Simulation summary

Zn2Ga10SiAs2Te13 (P1) by r²SCAN -> magnetic moment 0.00 Bohr magnetons per atom
C14H12CdN8S2 (P-1, no. 2), p-type conduction by HSE06+SOC -> Seebeck coefficient S at T = 900 K and doping concentration 1e+18 cm⁻³ 706 μV K⁻¹, Seebeck coefficient S at T = 900 K and doping concentration 1e+19 cm⁻³ 507 μV K⁻¹, Seebeck coefficient S at T = 900 K and doping concentration 1e+20 cm⁻³ 309 μV K⁻¹, Seebeck coefficient S at T = 900 K and doping concentration 1e+21 cm⁻³ 115 μV K⁻¹
calcium nickel phosphide (Ca3Ni6P5) (Pmmn, no. 59) by r²SCAN -> ⟨V_Bader⟩(Ca) 12.1 Å3, ⟨V_Bader⟩(Ni) 12.5 Å3, ⟨V_Bader⟩(P) 18.7 Å3
magnesium zirconium oxide (Mg6ZrO8) (Fm-3m, no. 225), Mg-on-Zr antisite by r2SCAN with HSE06 band edges (remark: further charges may be stable; The perfect crystal gains by a distortion that a defect or a carrier set off in another calculation, so it is probably unstable at 0 K, and these numbers are for the undistorted form) -> emission FWHM at 300 K for electron capture in charge state -1 0.74 eV
potassium magnesium bromide (K2MgBr6) (C2/m, no. 12) by r2SCAN+rVV10 -> partial DOS of Br 4p states at E_F per eV and Br atom 0.15
ordered ZnS0.6Se0.2Te0.2 (R3m, no. 160), under biaxial strain of +3% in the (10-10) plane, other dimensions fixed by Stillinger-Weber (force field) -> lowest optical-branch frequency at the BZ center (negative for an imaginary mode) 41.43 cm^-1
Al6AsSb5 (C2, no. 5) by r²SCAN (remark: doubtful) -> CBM effective mass 0.27 m_e
scandium phosphide (Sc3P) (Pnma, no. 62), neutral P vacancy defect, 32-site supercell, μ_Sc at the Sc-rich limit by PET-MAD-S 1.6 (machine-learned potential) -> E_f 0.72 eV
iron rhodium silicide (Fe3Rh4Si) (I4/mmm, no. 139) by r²SCAN -> ρλ along the worst axis 16.7 ×10⁻¹⁶ Ω m², current spin polarization 64 %
Ti2AlSn (P4/mmm) by r²SCAN -> near-Fermi-level density of states (DOS, window half-width ≈ 0.4 eV) 0.671 states/eV per atom
Pmmn TaNi3(100) on Pnma SrCaSi(100) by r2SCAN+rVV10 -> shortest nearest-neighbour distance across the interface 2.75 Å, interface dipole potential step ΔV 2.95 eV
niobium nickel selenide (NbNi3Se4) (P-43m, no. 215), Pt substituting for Ni, on 1 of 12 sublattice sites by PBEsol+DMFT -> long-time d-shell moment in the paramagnet (maximum over sites) 0.386 μB, largest instantaneous d-electron local moment 1.669 μB